DFT results

According to SevenNet-0 (machine-learned potential), BeCu2ZrS4 (space group I-42m) has a cell volume per atom of 18.5 Å3/atom.